According to GGA-PBEsol, TiGe3O8 (space group C2/m) has a volume of the unit cell (Z = 2) of 232.1 Å³ and a volume per atom of 9.673 Å³.
According to GGA-PBEsol, AlInPd2 (space group Fm-3m) has a volume of the unit cell of 250.7 Å³, a number of formula units Z of 4 and a volume per atom of 15.67 Å³.
According to r²SCAN, AgPd2H3 (space group Immm) has a volume of the unit cell (12 atoms) of 111.2 Å³ and a volume per atom of 9.270 Å³.
According to r²SCAN, Hg2Li (space group P6222) has a volume of the unit cell (9 atoms) of 188.3 Å³.
According to PBEsol+D3(BJ), PbSi2C3 (space group Imm2) has a volume of the unit cell of 147.5 Å³ and a number of formula units Z of 2.
At the PET-MAD-S 1.6 (machine-learned potential) level, Al6ZnSiN8 (space group P-42m) shows a volume of the unit cell (Z = 1) of 166.7 Å³ and a volume per atom of 10.42 Å³.
At the r2SCAN+U+rVV10 level, gadolinium chromite (space group Pnma) shows a volume of the unit cell of 221.8 Å³, a number of atoms in the cell of 20 and a volume per atom of 11.09 Å³.
At the HSE level, AcSeF (space group P4/nmm) shows a volume of the unit cell of 135.3 Å³, a number of atoms in the cell of 6 and a volume per atom of 22.55 Å³.